We ran r2SCAN meta-GGA on orthorhombic La₄O₄SSe₂ (space group Amm2, No. 38) and found that its total spin moment is 0.00 μB per formula unit. We ran PBE+D3(BJ) on monoclinic vanadium platinum telluride (VPtTe₄) (space group P2/m, No. 10) (remark: other calculations of this phase find no net moment) and found that its net moment per formula unit is 1.64 μB. We ran r2SCAN meta-GGA on LaFeRhSi2 (space group I-4m2) and found that its magnetic moment is 0.00 μB/formula unit. When tetragonal Na-Y-Au compound Na₂Y₈Au₉ (space group I4/mmm, No. 139) is calculated with r2SCAN+rVV10, the total spin moment is 0.00 μB/formula unit.